Calculations on CsKSb in R-3m, rhombohedral (start: r²SCAN) with G0W0@r2SCAN yield a least direct gap by G0W0 from r2SCAN of 1.22 eV and an excess of the least direct gap over the band gap by G0W0 from r2SCAN of 0.06 eV.
Calculations on Al7AsTe16O44 in P1, triclinic (start: r²SCAN) with G0W0@r2SCAN yield a least direct gap by G0W0 from r2SCAN of 4.58 eV and an excess of the least direct gap over the band gap by G0W0 from r2SCAN of 0.05 eV.